Computed values

* Tl₃PaPu₃S₈ (R-3m): r2SCAN+rVV10 energy above the ground-state hull 36 meV per atom, cohesive energy 4.89 eV/atom, crystal density 7.09 g/cc, E_form (SOC) -1.534 eV/atom